Calculated properties

Calculations on Ba2Sb2O7 (#74) with DFT-r2SCAN yield a unit cell volume (44 atoms) of 652.2 Å³ and a volume per atom of 14.82 Å³.

Calculations on LiGaWTeO8 (#3) with DFT-r2SCAN yield a unit cell volume of 127.2 Å³ and a number of formula units Z of 1.

Calculations on Fe3CoPd4 (#12) with DFT-PBEsol yield a unit cell volume of 208.9 Å³ and a number of formula units Z of 2.

Calculations on Ca2Zn7Al (#115) with DFT-PBEsol yield a unit cell volume of 182.5 Å³ and a number of formula units Z of 1.

With DFT-PBE, we obtain for cubic CsPbI3 a unit cell volume (Z = 1) of 261.6 Å³.

Calculations on PtPd4Ag3Au (#44) with DFT-PBEsol yield a unit cell volume (Z = 2) of 278.1 Å³.

With HSEsol, we obtain for MoNi5 (#65) a unit cell volume of 130.0 Å³, a number of formula units Z of 2 and a volume per atom of 10.83 Å³.

With DFT-r2SCAN, we obtain for Cu4O (#12) a unit cell volume (Z = 32) of 1949 Å³.

Calculations on Ru3Al2Si (#164) with PW91 yield a unit cell volume of 78.93 Å³ and a number of atoms in the cell of 6.

Calculations on CoNiSi4 (#12) with DFT (LDA) yield a unit cell volume (12 atoms) of 149.4 Å³.

Calculations on Y6O8(O2) (#164) with DFT-r2SCAN yield a unit cell volume of 216.8 Å³ and a number of formula units Z of 1.

Calculations on scheelite-type HfGeO4 with MACE-MPA-0+D3(BJ) (machine-learned potential) yield a unit cell volume of 249.4 Å³ and a number of formula units Z of 4.

With DFT-PBEsol, we obtain for beta-MoGe2 a unit cell volume (6 atoms) of 88.99 Å³.

Calculations on Sc3CuZn2N (#129) with DFT-r2SCAN yield a unit cell volume (Z = 2) of 215.7 Å³ and a volume per atom of 15.41 Å³.

With DFT-r2SCAN, we obtain for BaB3N4H (#62) a unit cell volume of 472.7 Å³ and a number of atoms in the cell of 36.

Calculations on pyrite-type GeO2 with DFT-HSE06 yield a unit cell volume (12 atoms) of 102.6 Å³.

With DFT-r2SCAN, we obtain for Li8HfO6 (#148) a unit cell volume (hexagonal axes) of 394.2 Å³ and a number of formula units Z of 3.

With rVV10, we obtain for Hf3ZrNb2N6 (#187) a unit cell volume of 140.5 Å³ and a number of formula units Z of 1.

Calculations on Mg5Se2STe2 (Cm) with PET-MAD-S 1.6 (machine-learned potential) yield a unit cell volume of 564.9 Å³ and a number of formula units Z of 2.

With PET-OMAD-S (machine-learned potential), we obtain for Rb2Si2Se5 (#15) a unit cell volume (Z = 8) of 2313 Å³.

Calculations on PrAs (Fm-3m) with MS2 yield a unit cell volume (8 atoms) of 219.4 Å³.

Calculations on YB3O6 (#5) with DFT-r2SCAN yield a unit cell volume of 236.8 Å³, a number of atoms in the cell of 20 and a volume per atom of 11.84 Å³.

With DFT (LDA), we obtain for Pt2Cu3 (P-3m1) a unit cell volume of 71.61 Å³ and a number of atoms in the cell of 5.

With rigid-ion Morse (force field), we obtain for SnO2 (#194) a unit cell volume (12 atoms) of 347.7 Å³.

Calculations on PdNi6AuIn4 (#25) with DFT-PBE yield a unit cell volume (12 atoms) of 203.8 Å³.

Calculations on Ba4Ge3O10 (I4/mmm) with SevenNet-0 (machine-learned potential) yield a unit cell volume of 470.8 Å³ and a number of atoms in the cell of 34.

Calculations on Zr3NbC4 (#65) with DFT-r2SCAN yield a unit cell volume of 200.8 Å³, a number of formula units Z of 2 and a volume per atom of 12.55 Å³.

Calculations on FeAu (#123) with DFT-r2SCAN yield a unit cell volume (2 atoms) of 30.12 Å³ and a volume per atom of 15.06 Å³.

Calculations on CoNi5Ir (#107) with DFT-PBEsol yield a unit cell volume (14 atoms) of 154.6 Å³.

Calculations on Rb2MgNiF6 (P4/mmm) with r²SCAN+U yield a unit cell volume (Z = 1) of 134.6 Å³ and a volume per atom of 13.46 Å³.

With DFT (LDA), we obtain for SnSiSb2 (#160) a unit cell volume (hexagonal axes) of 400.4 Å³, a number of formula units Z of 3 and a volume per atom of 33.37 Å³.

With optB88-vdW, we obtain for Y3AuAl3Ge2 (#189) a unit cell volume of 184.8 Å³ and a number of atoms in the cell of 9.